Simulation summary

SrAu4Zn2Al (space group R-3m) was studied in r2SCAN meta-GGA, where its states at the Fermi level per eV per atom of its element (Sr 4d) equals 0.61, its states at the Fermi level per eV per atom of its element (Au 5d) equals 0.079, its states at the Fermi level per eV per atom of its element (Zn 3d) equals 0.007 and its states at the Fermi level per eV per atom of its element (Al 3p) equals 0.52. hexagonal LaMg₆In₄ (space group P6̄m2, hexagonal) was studied in r2SCAN meta-GGA, where its states at the Fermi level per eV per atom of its element (La 5d) equals 0.64, its states at the Fermi level per eV per atom of its element (La 4f) equals 0.19, its states at the Fermi level per eV per atom of its element (In 5s) equals 0.054 and its states at the Fermi level per eV per atom of its element (In 5p) equals 0.51. rhombohedral Ba₂Au₂Zn₁₅ (space group R3̄m, rhombohedral) was studied in r2SCAN meta-GGA, where its states at the Fermi level per eV per atom of its element (Ba 5d) equals 1.00, its states at the Fermi level per eV per atom of its element (Au 5d) equals 0.072 and its states at the Fermi level per eV per atom of its element (Zn 3d) equals 0.008. rhombohedral Sc₃Ir₄Sn (space group R3̄m, rhombohedral) was studied in r2SCAN meta-GGA, where its states at the Fermi level per eV per atom of its element (Sc 3d) equals 0.14, its states at the Fermi level per eV per atom of its element (Ir 5d) equals 0.50, its states at the Fermi level per eV per atom of its element (Sn 5s) equals 0.047 and its states at the Fermi level per eV per atom of its element (Sn 5p) equals 0.21. monoclinic Nb₇Te₁₂ (space group C2/m, monoclinic) was studied in r2SCAN+rVV10, where its states at the Fermi level per eV per atom of its element (Nb 4d) equals 1.06, its states at the Fermi level per eV per atom of its element (Te 5s) equals 0.010 and its states at the Fermi level per eV per atom of its element (Te 5p) equals 0.18. orthorhombic EuYbPd₂Pb₄ (space group Amm2, orthorhombic) was studied in r2SCAN meta-GGA, where its states at the Fermi level per eV per atom of its element (Eu 5d) equals 0.40, its states at the Fermi level per eV per atom of its element (Eu 4f) equals 0.43, its states at the Fermi level per eV per atom of its element (Yb 5d) equals 0.35, its states at the Fermi level per eV per atom of its element (Yb 4f) equals 0.88, its states at the Fermi level per eV per atom of its element (Pd 4d) equals 0.19 and its states at the Fermi level per eV per atom of its element (Pb 6s) equals 0.055. orthorhombic LaCu₂Ag (space group Cmcm, orthorhombic) was studied in r2SCAN meta-GGA, where its states at the Fermi level per eV per atom of its element (La 5d) equals 0.93, its states at the Fermi level per eV per atom of its element (La 4f) equals 0.10, its states at the Fermi level per eV per atom of its element (Cu 3d) equals 0.067 and its states at the Fermi level per eV per atom of its element (Ag 4d) equals 0.034. Mg3Pd3Ga2 (space group Cmcm) was studied in r2SCAN meta-GGA, where its states at the Fermi level per eV per atom of its element (Pd 4d) equals 0.16, its states at the Fermi level per eV per atom of its element (Ga 4s) equals 0.087 and its states at the Fermi level per eV per atom of its element (Ga 4p) equals 0.51. tetragonal Mn₂FePd₅ (space group I4/mmm, tetragonal) was studied in r2SCAN meta-GGA, where its states at the Fermi level per eV per atom of its element (Mn 3d) equals 0.18, its states at the Fermi level per eV per atom of its element (Fe 3d) equals 1.97 and its states at the Fermi level per eV per atom of its element (Pd 4d) equals 0.25. monoclinic Pd₄Pt₂In (space group C2/m, monoclinic) was studied in r2SCAN meta-GGA, where its states at the Fermi level per eV per atom of its element (Pd 4d) equals 0.71, its states at the Fermi level per eV per atom of its element (Pt 5d) equals 1.14, its states at the Fermi level per eV per atom of its element (In 5s) equals 0.077 and its states at the Fermi level per eV per atom of its element (In 5p) equals 0.15. hexagonal Y₁₀Al₃Sb₃ (space group P6̄2m, hexagonal) was studied in r2SCAN meta-GGA, where its states at the Fermi level per eV per atom of its element (Y 4d) equals 0.71, its states at the Fermi level per eV per atom of its element (Al 3p) equals 0.28, its states at the Fermi level per eV per atom of its element (Sb 5s) equals 0.007 and its states at the Fermi level per eV per atom of its element (Sb 5p) equals 0.056. Within r2SCAN meta-GGA, tetragonal Pt₁₂Ga₃Si (space group P4/mmm, tetragonal) is found to have a states at the Fermi level per eV per atom of its element (Pt 5d) of 0.69, a states at the Fermi level per eV per atom of its element (Ga 4s) of 0.008, a states at the Fermi level per eV per atom of its element (Ga 4p) of 0.012 and a states at the Fermi level per eV per atom of its element (Si 3p) of 0.014. NbPd4Au2 (space group P1) was studied in r2SCAN meta-GGA, where its states at the Fermi level per eV per atom of its element (Nb 4d) equals 1.23, its states at the Fermi level per eV per atom of its element (Pd 4d) equals 0.34 and its states at the Fermi level per eV per atom of its element (Au 5d) equals 0.12. cubic Lu₆Cu₂₃ (space group Fm3̄m, cubic) was studied in r2SCAN meta-GGA, where its states at the Fermi level per eV per atom of its element (Lu 5d) equals 1.07, its states at the Fermi level per eV per atom of its element (Lu 4f) equals 0.002 and its states at the Fermi level per eV per atom of its element (Cu 3d) equals 0.11. Within r2SCAN meta-GGA, monoclinic WPd₂Pt₃ (space group P2/m, monoclinic) is found to have a states at the Fermi level per eV per atom of its element (W 5d) of 0.94, a states at the Fermi level per eV per atom of its element (Pd 4d) of 0.60 and a states at the Fermi level per eV per atom of its element (Pt 5d) of 0.57. Within r2SCAN meta-GGA, hexagonal SrMg₃Cu₂ (space group P6/mmm, hexagonal) is found to have a states at the Fermi level per eV per atom of its element (Sr 4d) of 0.77 and a states at the Fermi level per eV per atom of its element (Cu 3d) of 0.054.